First-principles data

At the r²SCAN level, CuCrGeS4 in Imma (at 300 K) shows a lattice thermal conductivity (k<sub>L</sub>) of 9.1 W/(m K), a phonon thermal conductivity of the isotopically pure crystal of 9.2 W/(m K), a κ<sub>ph</sub> with boundary scattering for 100 nm grains of 4.1 W/(m K), a lattice thermal diffusivity of 4.3 mm²/s, a C<sub>V</sub> of 2.11 MJ/(m³ K) and a heat-capacity-weighted anharmonic linewidth (% of frequency) of 1.4.